{"formula": "TiC(100)/AuSn(10-11)", "xc": "r²SCAN+rVV10", "interface separation energy [J m⁻²]": 1.90, "shortest nearest-neighbor distance across the interface [Å]": 2.22, "interfacial contact potential [eV]": 0.25}